DFT results

At the vdW-DF-cx level, cubic LuWF₆ (Fm3̄m) shows a volume of 18.3 Å³ per atom.